Computed values

formula  space group  functional  remark  magnetic moment [μB/formula unit]
CaMnSi (calcium manganese silicide)  P4/nmm  DFT (LDA)  other calculations of this phase find no net moment  1.65
SiAsSe₃  R3̄  HSE06+D3  -  0.00
intermetallic Cu₂Co₃PtAl₂  Pmmm  DFT (r2SCAN)  another spin order may be lower  4.67
ScGaO2  P21/c  DFT (r2SCAN)  -  0.00
BaSr₂Hf₂O₇ (barium strontium hafnium oxide)  I4/mmm  r2SCANh  -  0.00
intermetallic Hf₃MnRu₂  P4/mmm  DFT-PBEsol  -  0.30
TiCCl₄F₄  P1̄  DFT (r2SCAN)  -  0.00
RbCrSe₂ (rubidium chromium selenide)  R3̄m  mBEEF  -  3.0
Ce2Mn2Cu6Zn9  R-3m  DFT-PBE  -  0.00
Na4YNbO6  C2  DFT-PBEsol  -  0.00
intermetallic TaNb₂Co₈Ni  Pmm2  DFT-PBEsol  another spin order may be lower  3.46
intermetallic CoNi₉Pt₂  P4/mmm  DFT (r2SCAN)  -  9.75
Sc2MnNi  P4/mmm  DFT-PBEsol  another spin order may be lower  1.68
CsK2As7P4  P-1  r2SCAN+rVV10  -  0.00
Bi₂ICl  C2/m  r2SCAN+rVV10  -  0.00
intermetallic Ho₄OsCu₃  Pmn2₁  DFT (r2SCAN)  4f moments left out  0.00